Computed values

## Cd2 La1 O6 Sb1 in Pc, monoclinic
r²SCAN results
energy of formation: -2.05 eV per atom